{"formula": "Sc2Se3(001)/Dy2O3(110) interface", "xc": "r²SCAN+rVV10 with HSE06 band edges", "remark": "4f levels left out", "valence-band offset (Sc2Se3 minus Dy2O3) [eV]": 2.37, "conduction-band offset (Sc2Se3 minus Dy2O3) [eV]": -1.87}
{"formula": "La3AgO6 (lanthanum silver oxide)", "sg": "P2/m, monoclinic", "case": "europium at the lanthanum position, site 2n at 0.39 0.5 0.23, in equilibrium with the phases into which the crystal would decompose", "xc": "r²SCAN with HSE06 band edges", "remark": "further charges may be stable", "E_form at the VBM (q = +1) [eV]": -0.45, "E_form at the VBM (q = 0) [eV]": 0.18, "E_form at the VBM (q = -1) [eV]": 2.69}
{"formula": "TiRuPt", "sg": "Amm2", "xc": "r²SCAN", "color coordinate L*": 83, "color coordinate a*": 0.00, "yellowness (b*)": 0.00, "chroma C*": 0.00}
{"formula": "K3Gd(C2O4)3·3H2O", "sg": "P-1, triclinic", "xc": "r²SCAN+rVV10", "shear modulus G [GPa]": 12.9, "elastic modulus (E) [GPa]": 34.0, "Poisson's coefficient ν": 0.32, "density [g/cm³]": 2.71, "bulk modulus of elasticity [GPa]": 30.5, "universal anisotropy index A^U": 1.4}